When quadruple perovskite BiMn7O12 [No. 12] is calculated with r²SCAN+U, the net spin magnetisation including spin-orbit coupling is 27.98 μB per formula unit.

We ran r²SCAN on Al2AuCaGa [No. 107] and found that its average imaginary part of the interband relative permittivity (800–2500 nm) is 15.